DFT results

Formula, Space group, Functional, Result
Ti₂AlO, P6₃/mmc, r²SCAN, electric field gradient Vzz at Ti 1.15 ×10²¹ V/m²; electric field gradient asymmetry η at the titanium nucleus 0.00; Ti quadrupolar coupling constant CQ (absolute value) 6.85 MHz; frequency of the uppermost Ti NQR line 1.47 MHz; electric field gradient Vzz at Al -3.66 ×10²¹ V/m²; electric field gradient asymmetry η at the aluminum nucleus 0.00
SmSI, R-3m, r²SCAN+rVV10, electric field gradient Vzz at S -0.84 ×10²¹ V/m²; electric field gradient asymmetry η at the sulfur nucleus 0.00; S quadrupolar coupling constant CQ (absolute value) 1.41 MHz; frequency of the uppermost S NQR line 0.707 MHz; electric field gradient Vzz at I -2.97 ×10²¹ V/m²; electric field gradient asymmetry η at the iodine nucleus 0.00